Simulation summary

Ni₃Si (space group #139) by r²SCAN => formation energy relative to the convex hull 50 meV/atom, E_coh per atom 5.04 eV per atom, density of states at the Fermi level 1.03 per eV per atom, unrenormalised electronic heat capacity coefficient 9.68 mJ/(mol K²), calculated density 8.11 g/cm^3; vs measured: Ni3Si (Pm-3m): density 7.91 g/cm³ (X-ray)
IrRh₃Ba₂Ge₄ (space group #115) by r²SCAN => formation energy relative to the convex hull 0.0 meV/atom, E_coh per atom 5.10 eV per atom, density of states at the Fermi level 0.22 per eV per atom, unrenormalised electronic heat capacity coefficient 5.1 mJ/(mol K²), calculated density 8.29 g/cm^3, formation energy with SOC -0.789 eV per atom
NaCuOsO5 (space group C2/c) by r²SCAN => formation energy relative to the convex hull 72 meV/atom, E_coh per atom 4.54 eV per atom, density of states at the Fermi level 0.03 per eV per atom, unrenormalised electronic heat capacity coefficient 0.56 mJ/(mol K²), calculated density 5.93 g/cm^3, formation energy with SOC -1.134 eV per atom
TaMoIr2 (space group I4/mmm) by r²SCAN => formation energy relative to the convex hull 55 meV/atom, E_coh per atom 7.45 eV per atom, density of states at the Fermi level 0.69 per eV per atom, unrenormalised electronic heat capacity coefficient 6.56 mJ/(mol K²), calculated density 17.98 g/cm^3, formation energy with SOC -0.495 eV per atom
Pd₄ZrMg₃ (space group #123) by r²SCAN => formation energy relative to the convex hull 15 meV/atom, E_coh per atom 4.10 eV per atom, density of states at the Fermi level 0.54 per eV per atom, unrenormalised electronic heat capacity coefficient 10.24 mJ/(mol K²), calculated density 7.47 g/cm^3
In₃Au₂Sr₂ (space group #12) by r²SCAN => formation energy relative to the convex hull 76 meV/atom, E_coh per atom 3.13 eV per atom, density of states at the Fermi level 0.52 per eV per atom, unrenormalised electronic heat capacity coefficient 8.54 mJ/(mol K²), calculated density 8.21 g/cm^3, formation energy with SOC -0.618 eV per atom
CrNi2Ir (space group I-4m2) by r²SCAN => formation energy relative to the convex hull 42 meV/atom, E_coh per atom 5.06 eV per atom, density of states at the Fermi level 0.79 per eV per atom, unrenormalised electronic heat capacity coefficient 7.40 mJ/(mol K²), calculated density 12.57 g/cm^3, formation energy with SOC -0.086 eV per atom
CuAmOS (space group P4/nmm) by r²SCAN => formation energy relative to the convex hull 2 meV/atom, E_coh per atom 4.91 eV per atom, density of states at the Fermi level 0.41 per eV per atom, unrenormalised electronic heat capacity coefficient 3.92 mJ/(mol K²), calculated density 9.29 g/cm^3, formation energy with SOC -1.959 eV per atom
Nb₂TiC₃ (space group #12) by r²SCAN => formation energy relative to the convex hull 0.0 meV/atom, E_coh per atom 7.51 eV per atom, density of states at the Fermi level 0.31 per eV per atom, unrenormalised electronic heat capacity coefficient 4.38 mJ/(mol K²), calculated density 6.85 g/cm^3
CuPd₁₄Sb (space group #38) by r²SCAN => formation energy relative to the convex hull 30 meV/atom, E_coh per atom 4.10 eV per atom, density of states at the Fermi level 1.15 per eV per atom, unrenormalised electronic heat capacity coefficient 43.4 mJ/(mol K²), calculated density 11.54 g/cm^3, formation energy with SOC -0.105 eV per atom
IrRhMgY (space group #216) by r²SCAN => formation energy relative to the convex hull 77 meV/atom, E_coh per atom 5.24 eV per atom, density of states at the Fermi level 0.46 per eV per atom, unrenormalised electronic heat capacity coefficient 4.32 mJ/(mol K²), calculated density 9.71 g/cm^3, formation energy with SOC -0.618 eV per atom
Nb₈LiO₁₄ (space group #55) by r²SCAN => formation energy relative to the convex hull 55 meV/atom, E_coh per atom 6.65 eV per atom, density of states at the Fermi level 0.17 per eV per atom, unrenormalised electronic heat capacity coefficient 9.4 mJ/(mol K²), calculated density 5.78 g/cm^3
TiV2Fe (space group Immm) by r²SCAN => formation energy relative to the convex hull 30 meV/atom, E_coh per atom 4.76 eV per atom, density of states at the Fermi level 0.54 per eV per atom, unrenormalised electronic heat capacity coefficient 5.12 mJ/(mol K²), calculated density 6.57 g/cm^3
Ba2Pt6GaSb (space group C2/m) by r²SCAN => formation energy relative to the convex hull 51 meV/atom, E_coh per atom 5.11 eV per atom, density of states at the Fermi level 0.31 per eV per atom, unrenormalised electronic heat capacity coefficient 7.4 mJ/(mol K²), calculated density 11.8 g/cm^3, formation energy with SOC -0.714 eV per atom
Pd₃Zr₂Mg (space group #164) by r²SCAN => formation energy relative to the convex hull 42 meV/atom, E_coh per atom 4.88 eV per atom, density of states at the Fermi level 0.74 per eV per atom, unrenormalised electronic heat capacity coefficient 10.50 mJ/(mol K²), calculated density 8.19 g/cm^3
MnIO₂ (space group #166) by r²SCAN+U => formation energy relative to the convex hull 319 meV/atom, density of states at the Fermi level 0.27 per eV per atom, unrenormalised electronic heat capacity coefficient 2.52 mJ/(mol K²), calculated density 5.79 g/cm^3, formation energy with SOC -1.060 eV per atom